First-principles data

Q: What does PBEsol+DMFT give for Hf2NbSe2Te4 (space group P3m1) (+1.5% biaxial strain in the (0001) plane)?
A: The electronic specific heat coefficient Cel/T is 11.880 mJ/(mol K²).

Q: What does PBEsol+DMFT give for W5MoN6 (space group P3m1, trigonal) (+1% biaxial strain in the (0001) plane)?
A: The electronic specific heat coefficient Cel/T is 20.57 mJ/(mol K²).

Q: What does r²SCAN give for Np2O4F (space group R-3m, rhombohedral)?
A: The ΔE_hull is 86 meV per atom, the cohesive energy Ec is 6.47 eV atom⁻¹, the N(EF) is 0.79 per eV per atom, the γ_band is 13.02 mJ/(mol K²), the density is 9.81 g/cm^3 and the formation enthalpy with spin-orbit coupling is -3.491 eV atom⁻¹.

Task: estimate the PBEsol+DMFT result for Ti3GaB (space group Pm-3m, cubic).
Answer: electronic specific heat coefficient Cel/T 9.070 mJ/(mol K²)

Q: What does r²SCAN give for V12CuGe3 (space group Pmmm, orthorhombic)?
A: The ΔE_hull is 24 meV per atom, the cohesive energy Ec is 4.74 eV atom⁻¹, the N(EF) is 1.04 per eV per atom, the γ_band is 39.4 mJ/(mol K²) and the density is 6.96 g/cm^3.

Q: What does r²SCAN give for Cu5Sn4 with Au on 7 of 15 Cu sites and Zn on 6 of 12 Sn sites?
A: The volume change relative to the constituent elements is 1.44 %, the ΔHf is -0.110 eV/atom and the energy relative to competing phases is 0.032 eV/atom.

Q: What does r²SCAN give for VPd2Pt (space group P2_1/m, monoclinic)?
A: The ΔE_hull is 50 meV per atom, the cohesive energy Ec is 4.98 eV atom⁻¹, the N(EF) is 0.70 per eV per atom, the γ_band is 6.60 mJ/(mol K²), the density is 12.91 g/cm^3 and the formation enthalpy with spin-orbit coupling is -0.334 eV atom⁻¹.

Q: What does PBEsol+DMFT give for TiAlN2 (space group Pmmn, orthorhombic)?
A: The electronic specific heat coefficient Cel/T is 4.012 mJ/(mol K²).

Q: What does r²SCAN give for Zr2Ru12P7 (space group P-6, hexagonal)?
A: The ΔE_hull is 0.0 meV per atom, the cohesive energy Ec is 6.06 eV atom⁻¹, the N(EF) is 0.13 per eV per atom, the γ_band is 6.5 mJ/(mol K²) and the density is 9.22 g/cm^3.

Q: What does r²SCAN+U give for Cu2FeAsO6 (space group P1, triclinic)?
A: The lattice vibrational entropy at 50 K is 7 J/(mol K), the lattice vibrational entropy at 100 K is 37 J/(mol K), the lattice vibrational entropy at 200 K is 112 J/(mol K), the lattice vibrational entropy at 298 K is 180 J/(mol K), the lattice vibrational entropy at 600 K is 330 J/(mol K) and the lattice vibrational entropy at 1000 K is 451 J/(mol K).

Q: What does PBEsol+DMFT give for an ordered FeGa0.2Al0.8(1 1 0) slab (space group P4/mmm, tetragonal) (4.0 Å film)?
A: The electronic specific heat coefficient Cel/T is 31.72 mJ/(mol K²).

Q: What does r²SCAN give for NiB (space group Cmcm, orthorhombic)?
A: The minimum optical phonon frequency ω_min at the Γ point (imaginary modes negative) is 201.1 cm^-1, the mean linear thermal expansivity at 300 K is 9.046 10⁻⁶/K, the mean Gruneisen parameter ⟨γ⟩ (300 K) is 1.895, the heat capacity at 300 K under constant pressure is 37.90 J/(mol K) and the entropy at 298.15 K is 34.48 J/(mol K).
Experiment gives NiB (Cmcm) a heat capacity of 34.63 J/(mol K) (298.15 K) and a standard entropy of 30.13 J/(mol K) (298.15 K).

Task: estimate the PBEsol+DMFT at 600 K with a fixed double counting result for LiMnC (space group P4/nmm, tetragonal) (double counting: fixed, bands: pbesol, kelvin: 600).
Answer: magnetic-ion contribution to the states at the poorer edge of the DMFT gap (0 if there is no gap or a wide band sets it) 0.00 % and electronic heat capacity coefficient by DMFT 20.1 mJ/(mol K²)

Q: What does r²SCAN give for Tb2Mg3Ni2 (space group Cmmm, orthorhombic)?
A: The ΔE_hull is 0.0 meV per atom, the N(EF) is 0.63 per eV per atom, the γ_band is 10.36 mJ/(mol K²) and the density is 5.62 g/cm^3.

Task: estimate the PBEsol+DMFT result for Ti2VSnSe8 (space group P3m1).
Answer: electronic specific heat coefficient Cel/T 28.96 mJ/(mol K²)

Task: estimate the r²SCAN+rVV10 result for Rb3PaU2Se6 (space group C2/m).
Answer: ΔE_hull 8 meV per atom, cohesive energy Ec 4.72 eV atom⁻¹, N(EF) 0.44 per eV per atom, γ_band 12.6 mJ/(mol K²), density 6.37 g/cm^3 and formation enthalpy with spin-orbit coupling -1.575 eV atom⁻¹